Computed values

* Li₆Mn₂O₅F₃ (Cc): r2SCAN+U maximum altermagnetic spin splitting 1.26 eV, average altermagnetic spin splitting 0.436 eV, stabilization energy of the best altermagnetic state over the best non-altermagnetic state 7.5 meV per magnetic atom